DFT results

Y2CuZn2 (C2/m) by DFT (r2SCAN) → imaginary part of the interband dielectric function at 0.5 eV 94, imaginary part of the interband dielectric function at 0.75 eV 61, imaginary part of the interband dielectric function at 1 eV 44, imaginary part of the interband dielectric function at 1.25 eV 31, imaginary part of the interband dielectric function at 1.5 eV 23, imaginary part of the interband dielectric function at 2 eV 13
InTi₂Zr (P4/mmm) by DFT (r2SCAN) → imaginary part of the interband dielectric function at 0.5 eV 69, imaginary part of the interband dielectric function at 0.75 eV 53, imaginary part of the interband dielectric function at 1 eV 39, imaginary part of the interband dielectric function at 1.25 eV 31, imaginary part of the interband dielectric function at 1.5 eV 22, imaginary part of the interband dielectric function at 2 eV 22
LaPdCu (C2/m) by DFT (r2SCAN) → imaginary part of the interband dielectric function at 3 eV 14, imaginary part of the interband dielectric function at 5 eV 6.6
Pd₂CuS₄ (Fd3̄m) by DFT (r2SCAN) → imaginary part of the interband dielectric function at 3 eV 11, imaginary part of the interband dielectric function at 5 eV 4.9
Mo₂AsS₂ (P2₁/m) by DFT (r2SCAN) → imaginary part of the interband dielectric function at 3 eV 16, imaginary part of the interband dielectric function at 5 eV 11
Sc4Bi2SbAs (P2/m) by r²SCAN+rVV10 → imaginary part of the interband dielectric function at 3 eV 17, imaginary part of the interband dielectric function at 5 eV 8.2
MnPd2Ag (I4/mmm) by DFT (r2SCAN) → imaginary part of the interband dielectric function at 3 eV 12, imaginary part of the interband dielectric function at 5 eV 4.9
Sc₂LaS₃ (P3̄m1) by DFT (r2SCAN) → imaginary part of the interband dielectric function at 3 eV 1.6, imaginary part of the interband dielectric function at 5 eV 5.9